trigonal Sr2SH2 (#164)
functional: DFT (PBEsol)
volume of the conventional unit cell (5 atoms): 102.1 Å³

monoclinic SnBeLiF5 (#12)
functional: r2SCAN+rVV10
volume of the conventional unit cell (Z = 4): 378.6 Å³

NbPd2 (I4/mmm)
functional: DFT (PBEsol)
volume of the conventional unit cell (Z = 2): 93.44 Å³

hexagonal SnAgZr4C2 (#187)
functional: DFT (r2SCAN)
volume of the conventional unit cell: 142.0 Å³
number of atoms in the cell: 8

Pt2ZnGa2 (P-3m1)
functional: DFT (r2SCAN)
volume of the conventional unit cell: 80.75 Å³
number of atoms in the cell: 5

Nb2Mo5 (R-3m)
functional: DFT (PBEsol)
volume of the conventional unit cell (hexagonal axes): 333.7 Å³
number of formula units Z: 3
volume per atom: 15.89 Å³

Sc2MgOs (P4/mmm)
functional: DFT (r2SCAN)
volume of the conventional unit cell: 81.24 Å³
number of atoms in the cell: 4
volume per atom: 20.31 Å³

Ca2TaPt4Si3 (P-4m2)
functional: DFT (PBEsol)
volume of the conventional unit cell: 177.2 Å³
number of atoms in the cell: 10
volume per atom: 17.72 Å³

orthorhombic TiMg2GeN4 (#31)
functional: DFT (r2SCAN)
volume of the conventional unit cell (Z = 2): 193.0 Å³

orthorhombic AgZr2 (#65)
functional: EAM (force field)
volume of the conventional unit cell: 256.8 Å³
number of atoms in the cell: 12

CuAu-ordered Ga2PAs (P-4m2)
functional: DFT (PBE)
volume of the conventional unit cell: 88.94 Å³
number of formula units Z: 1

triclinic Al3GaIn2P2N4 (#1)
functional: DFT (PBE)
volume of the conventional unit cell: 181.9 Å³
number of formula units Z: 1

triclinic W2Tl2O7 (#2)
functional: r2SCAN+U+rVV10
volume of the conventional unit cell (11 atoms): 169.8 Å³

cubic MgBNi3 (#221)
functional: SevenNet-l3i5 (machine-learned potential)
volume of the conventional unit cell (Z = 1): 57.21 Å³

rhombohedral Cu3SeS (#146)
functional: DFT (LDA)
volume of the conventional unit cell (hexagonal axes, Z = 3): 223.6 Å³

monoclinic RhVCoSe4 (#8)
functional: DFT (r2SCAN)
volume of the conventional unit cell (Z = 2): 254.3 Å³

triclinic InAu2AsSe4 (#1)
functional: r2SCAN+rVV10
volume of the conventional unit cell (Z = 1): 202.6 Å³
volume per atom: 25.32 Å³

orthorhombic RbPSe6 (#29)
functional: DFT (LDA)
volume of the conventional unit cell (Z = 4): 837.4 Å³
volume per atom: 26.17 Å³

orthorhombic BiSnSc4 (#74)
functional: DFT (PBEsol)
volume of the conventional unit cell (Z = 4): 561.4 Å³
volume per atom: 23.39 Å³

As4S4TeSe (Imm2)
functional: PBEsol+D3
remark: doubtful: it relaxed to a cell whose proportions differ from the given one's by over 8%
volume of the conventional unit cell: 472.2 Å³
number of atoms in the cell: 20

Ta2HfC3 (Immm)
functional: DFT (PBEsol)
volume of the conventional unit cell (Z = 2): 136.3 Å³
volume per atom: 11.36 Å³

monoclinic SbB3N4 (#8)
functional: rev-vdW-DF2
volume of the conventional unit cell (Z = 2): 184.3 Å³
volume per atom: 11.52 Å³

tetragonal AlGaNiPd (#99)
functional: DFT (r2SCAN)
volume of the conventional unit cell: 52.29 Å³
number of formula units Z: 1

MgNbPt2 (P4/mmm)
functional: LAK
volume of the conventional unit cell: 65.26 Å³
number of atoms in the cell: 4
volume per atom: 16.32 Å³